Simulation summary

formula; symmetry; theory; remark; result
Ti6MnRu5; Immm, no. 71; r²SCAN; -; total spin moment 0.00 μB per formula unit
PdPtNi; P3m1, no. 156; PBEsol; another spin order may be lower; total magnetic moment per formula unit 1.40 μ_B
Cd5NiO6; C2/m, no. 12; HISS; another spin order may be lower; total magnetic moment per formula unit 2.00 μ_B
Th6Cd23; Fm-3m, no. 225; r²SCAN; -; total magnetic moment per formula unit 2.13 μ_B
KAgSn3; I4mm, no. 107; r²SCAN; -; magnetic moment 0.00 μB per formula unit
ZrCo5; F-43m; HSE06; doubtful: the run may have ended in a false, metastable or unconverged electronic or spin state; magnetic moment 8.14 μB/formula unit
Na2BaNp2O7; I4/mmm; r²SCAN; -; total magnetic moment 0.00 μB per formula unit
SrCo2GeO6; P-1, no. 2; r²SCAN+U; -; total magnetic moment 0.00 μB per formula unit
CdI; I4/mmm, no. 139; r²SCAN+rVV10; -; net magnetic moment 0.00 μB per formula unit
rock-salt plutonium monoarsenide; -; PBEsol; other calculations of this phase find no net moment; net magnetic moment 4.96 μB per formula unit
Sr2BiRhO5; Pnma; r²SCAN+rVV10; -; total spin moment per formula unit 0.00 μB
BaMgSi; P4/nmm, no. 129; r²SCAN; -; total spin moment 0.00 μB/formula unit